Calculated properties

Dy2Se2S (space group Pnma); HSE06 (remark: 4f levels left out); calculated band gap 1.17 eV